First-principles data

DFT-r2SCAN gives Al3 La1 Zn1 in I-4m2 a nearest-neighbour spacing d(Al–Al) of 2.56 Å, a dNN(Zn–Al) of 2.61 Å and a dNN(La–Al) of 3.33 Å.